Crystal; Symmetry; Functional; Remark; Result
tetragonal La2ScAlSe6; P4/mmm; GGA-PBEsol; -; "unit cell volume (Z = 1) 244.5 Å³; volume per atom 24.45 Å³"
monoclinic Li3CrMo2O6; C2/m; GGA-PBEsol; "not the ground state; doubtful"; "unit cell volume 210.2 Å³; number of atoms in the cell 24"
orthorhombic AgCu2PS4; Pmn21; r²SCAN; -; unit cell volume (Z = 2) 295.5 Å³
monoclinic Cd2Sn2AsP2Sb; C2; GGA-PBEsol; -; "unit cell volume 445.5 Å³; number of formula units Z 2; volume per atom 27.84 Å³"
tetragonal InSc2CSn; P4/mmm; PET-OMAD-S (machine-learned potential); -; "unit cell volume 92.37 Å³; number of formula units Z 1"
Ga3InN4; P3m1; GGA-PBEsol; -; "unit cell volume 98.82 Å³; number of formula units Z 1"
trigonal AsGa3N4; P3m1; PET-OMat-S (machine-learned potential); -; "unit cell volume 103.0 Å³; number of formula units Z 1"
rhombohedral MgZr2C; R-3m; r2SCAN+SOC; -; "unit cell volume (hexagonal axes) 226.3 Å³; number of atoms in the cell 12"